Simulation summary

BaNiPdGa (space group R3m) was studied in r²SCAN, where its field gradient Vzz (Ba) equals -18.2 ×10²¹ V/m², its field gradient's asymmetry (Ba) equals 0.00, its quadrupole coupling size (Ba) equals 104 MHz, its highest NQR line (Ba) equals 52.0 MHz, its field gradient Vzz (Ni) equals 3.66 ×10²¹ V/m² and its field gradient's asymmetry (Ni) equals 0.00.